Simulation summary

compound  space group  system  theory  remark  result
rhombohedral Ag4Bi3InS8  R-3m  conduction-band electrons  r2SCAN + spin-orbit coupling  The undoped crystal's own electrons and holes change the coefficient by 10 μV/K or more up to 10²⁰ per cm³ at 300 K, up to 10²⁰ at 600 K and up to 10²⁰ at 900 K, and the second set's often at heavier doping and lower temperature too. Those values, of which some even have their sign reversed, hang on the overlap, and on giving electrons and holes the same relaxation time. r2SCAN can close a real gap. HSE06 gives these bands a gap of 0.06 eV  S (900 K, doping 1e+18 cm⁻³) 51 μV K⁻¹; S (900 K, doping 1e+19 cm⁻³) 46 μV K⁻¹; S (900 K, doping 1e+20 cm⁻³) 0 μV K⁻¹
hexagonal V4ZnC3  P6_3/mmc  -  r²SCAN  -  PDOS(EF) of vanadium 3d orbitals per eV per atom of V 0.70; PDOS(EF) of zinc 3d orbitals per eV per atom of Zn 0.025; PDOS(EF) of carbon 2p orbitals per eV per atom of C 0.045
tetragonal K2HfI2Br4  I4/mmm  -  r2SCAN+rVV10  -  E above hull 26 meV/atom; cohesive energy of the solid 3.57 eV atom⁻¹; crystallographic density Dx 4.37 g cm⁻³; formation energy E_f calculated with spin–orbit coupling (SOC) -1.637 eV atom⁻¹
Pm-3m CsPbCl3(100) on Fm-3m BaS(100)  -  -  r2SCAN+rVV10  -  work of separation per unit area 0.493 J/m^2; minimum distance across the interface d_min 2.84 Å; interfacial dipole 0.956 eV
cubic Cs2NaInH6  Fm-3m  -  r2SCAN shifted to the HSE06 gap  -  RI (long-wavelength limit) 1.90; electronic dielectric constant 3.61; refractive index at 589 nm 1.97; photon energy at which the direct absorption coefficient reaches 1 μm⁻¹ 4.06 eV; theoretical E_onset − Eg 1.85 eV; photon energy at which the direct absorption coefficient reaches 10 μm⁻¹ 4.77 eV
FeRh14Zn  Amm2  -  r²SCAN  -  magnetization M 0.00 Bohr magnetons per atom
EuPdIn2  Cmcm  -  r²SCAN  -  crystallographic density Dx 8.60 g cm⁻³; decomposition energy (negative if stable) -28 meV/atom; cohesive energy of the solid 3.49 eV atom⁻¹; density of states at the Fermi energy 0.58 per eV per atom
P0.5Cu1.5O  Pn-3m  random solid solution  r²SCAN  The cell didn't keep the structure that is given, since its atoms moved up to 2.7 Å from their sites and it was strained by 6%, so its values are those of a distorted form  ⟨Cu–O⟩ bond length 2.08 Å; ⟨P–O⟩ bond length 2.34 Å